{"formula": "Mg2Y3In", "sg": "P-3m1, No. 164", "xc": "WC", "cell volume [Å³]": 155.5, "number of formula units Z": 1}
{"formula": "δ-WN", "sg": "P-6m2", "xc": "PBE", "unit-cell volume (2 atoms) [Å³]": 20.75}